| Compound | Space group | Functional | Remark | Result |
|---|---|---|---|---|
| MgH2F4 | #148 | r2SCAN+rVV10 | - | cell volume V (hexagonal axes) 598.5 Å³; number of formula units Z 9 |
| Li2AlHO2 | #164 | r²SCAN | - | cell volume V (6 atoms) 47.82 Å³; volume per atom 7.970 Å³ |
| VHfTaC3 | #164 | PBEsol | - | cell volume V 127.4 Å³; number of formula units Z 2 |
| Cs2KCdF6 | #12 | PBEsol | - | cell volume V (Z = 2) 396.3 Å³; volume per atom 19.82 Å³ |
| silica | #12 | SOGGA | - | cell volume V 147.7 Å³; number of atoms in the cell 18; volume per atom 8.205 Å³ |
| Zn3Bi2 | #224 | MACE-MPA-0 (machine-learned potential) | - | cell volume V (Z = 2) 283.0 Å³ |
| MgFe2NbO6 | P1 | r2SCAN+U | - | cell volume V (10 atoms) 108.2 Å³ |
| Ag2Ir2O5 | #36 | r²SCAN | - | cell volume V 433.1 Å³; number of formula units Z 4 |
| V2PtN | #63 | r²SCAN | - | cell volume V (Z = 4) 184.3 Å³; volume per atom 11.52 Å³ |
| CuHg2GaSe2S2 | P1 | PBEsol | - | cell volume V (Z = 1) 184.9 Å³; volume per atom 23.11 Å³ |
| ZnPb4Se5 | #119 | PBEsol | - | cell volume V (Z = 2) 692.4 Å³ |
| Sr2Ni4SnAs3 | #115 | r²SCAN | - | cell volume V (10 atoms) 179.4 Å³ |
| Mn4Co8ZnIn3 | #221 | r²SCAN | doubtful | cell volume V 208.9 Å³; number of atoms in the cell 16 |
| CuHg2AlSe4 | #121 | PBEsol | - | cell volume V (Z = 2) 396.8 Å³ |
| BaAgPdRuO5 | #47 | r²SCAN | - | cell volume V 121.9 Å³; number of formula units Z 1 |
| vanadium(III) oxychloride | #59 | rev-vdW-DF2 | - | cell volume V 97.09 Å³; number of atoms in the cell 6 |
| Cd3ZnSe4 | Cm | PBEsol | - | cell volume V 425.6 Å³; number of atoms in the cell 16 |
| Ca2Co2Sn2C | #12 | r²SCAN | - | cell volume V 272.0 Å³; number of atoms in the cell 14; volume per atom 19.43 Å³ |
| Mg2CoZn3 | #166 | r2SCAN+rVV10 | - | cell volume V (hexagonal axes) 264.3 Å³; number of formula units Z 3 |
| CaAg2O4 | #88 | WC | - | cell volume V (Z = 4) 353.3 Å³ |
| Y8Ti | #139 | PBEsol | - | cell volume V 520.0 Å³; number of formula units Z 2 |
| W2NbSi6 | Fmmm | r2SCAN+SOC | - | cell volume V (36 atoms) 496.1 Å³ |
| K2NaSc9In6Se18 | #63 | r2SCAN+rVV10 | - | cell volume V (Z = 4) 3590 Å³ |
| PbGe2Cl6 | #12 | PBEsol | - | cell volume V (Z = 2) 616.1 Å³ |
| ScAlBN3 | #156 | rev-vdW-DF2 | - | cell volume V 114.9 Å³; number of formula units Z 2 |
| La6As2SbP3 | C2/m | PBEsol | - | cell volume V 681.2 Å³; number of atoms in the cell 24 |
| BiPt2Te3 | #164 | r2SCAN+rVV10 | - | cell volume V 304.6 Å³; number of atoms in the cell 12 |
| CsAlS2 | #15 | PBE | - | cell volume V (16 atoms) 521.3 Å³; volume per atom 32.58 Å³ |
| WMo3Se5Te3 | #156 | rev-vdW-DF2 | - | cell volume V 266.8 Å³; number of formula units Z 1; volume per atom 22.24 Å³ |
| BaNi9Sb5 | P63/mmc | PBE | - | cell volume V 525.6 Å³; number of atoms in the cell 30; volume per atom 17.52 Å³ |
| Ga3PAs2 | Imm2 | PET-MAD-S 1.6 (machine-learned potential) | - | cell volume V 263.1 Å³; number of formula units Z 2 |
| BaFeCoP2 | F222 | SevenNet-l3i5 (machine-learned potential) | - | cell volume V 1080 Å³; number of formula units Z 12 |